{"compound": "LaEuNi2O6", "space_group": "P4/mmm", "method": "MACE-MPA-0 (machine-learned potential)", "cell volume [Å³]": 114.9, "number of atoms in the cell": 10}
{"compound": "HfVAl2", "space_group": "P4/mmm", "method": "r2SCAN", "cell volume [Å³]": 65.28, "number of atoms in the cell": 4, "volume per atom [Å³]": 16.32}
{"compound": "Ba3Tc2O9", "space_group": "R-3m", "method": "r2SCAN", "cell volume (hexagonal axes) [Å³]": 582.5, "number of formula units Z": 3}
{"compound": "Sr2MgSn3", "space_group": "Cm", "method": "r2SCAN", "cell volume [Å³]": 367.4, "number of formula units Z": 2}
{"compound": "KTlHfO3", "space_group": "P2_1/m", "method": "HSE06", "cell volume (Z = 2) [Å³]": 267.0, "volume per atom [Å³]": 22.25}
{"compound": "KClF2", "space_group": "C2/m", "method": "HSE06", "remark": "doubtful: it relaxed to a cell whose proportions differ from the given one's by over 8%", "cell volume (8 atoms) [Å³]": 187.1}
{"compound": "TaNb3In", "space_group": "C2/m", "method": "r2SCAN", "cell volume (Z = 4) [Å³]": 374.6, "volume per atom [Å³]": 18.73}
{"compound": "Ca2SeO", "space_group": "P4/mmm", "method": "PET-OMAD-S (machine-learned potential)", "cell volume [Å³]": 80.59, "number of formula units Z": 1, "volume per atom [Å³]": 20.15}
{"compound": "cubic perovskite LaTiO3", "method": "r2SCAN", "cell volume (5 atoms) [Å³]": 60.98, "volume per atom [Å³]": 12.20}
{"compound": "β-SbBr3", "method": "r2SCAN+D4", "cell volume [Å³]": 554.6, "number of atoms in the cell": 16}
{"compound": "Ru3Ge", "space_group": "P6_3/mmc", "method": "r2SCAN", "cell volume (8 atoms) [Å³]": 110.7}
{"compound": "MoW3O12", "space_group": "Pm", "method": "HSE06", "cell volume [Å³]": 222.7, "number of formula units Z": 1}
{"compound": "Cd2Hg2STe3", "space_group": "P3m1", "method": "PBEsol", "cell volume [Å³]": 255.6, "number of formula units Z": 1}
{"compound": "MgSn2O3", "space_group": "P4mm", "method": "rev-vdW-DF2", "cell volume (Z = 2) [Å³]": 215.7, "volume per atom [Å³]": 17.97}
{"compound": "ErMn12C6", "space_group": "R-3m", "method": "PBE", "cell volume (hexagonal axes) [Å³]": 558.6, "number of atoms in the cell": 57}
{"compound": "B7N6Sb", "space_group": "R3m", "method": "r2SCAN", "cell volume (hexagonal axes, Z = 3) [Å³]": 322.8}
{"compound": "ThVO4F", "space_group": "C2/m", "method": "r2SCAN", "cell volume [Å³]": 461.2, "number of atoms in the cell": 28}
{"compound": "TaCr4Ga", "space_group": "F-43m", "method": "r2SCAN", "cell volume (Z = 4) [Å³]": 312.7}
{"compound": "RuCoIr", "space_group": "P3m1", "method": "MACE-MPA-0 (machine-learned potential)", "remark": "not the ground state", "cell volume [Å³]": 39.82, "number of atoms in the cell": 3, "volume per atom [Å³]": 13.27}
{"compound": "KAc2OsSe6", "space_group": "Fm-3m", "method": "LDA", "remark": "doubtful", "cell volume (Z = 4) [Å³]": 1038}
{"compound": "MgB4", "space_group": "Pnma", "method": "r2SCANh", "cell volume [Å³]": 177.0, "number of formula units Z": 4}
{"compound": "Cs2TeCl4I2", "space_group": "I4/m", "method": "vdW-DF3-opt1", "cell volume [Å³]": 625.5, "number of formula units Z": 2, "volume per atom [Å³]": 34.75}
{"compound": "Lu2AsTe", "space_group": "R3m", "method": "SCAN+rVV10", "cell volume (hexagonal axes, 12 atoms) [Å³]": 295.4, "volume per atom [Å³]": 24.62}
{"compound": "Pd2PtCo3O6", "space_group": "C2/m", "method": "PW91", "cell volume (24 atoms) [Å³]": 253.0}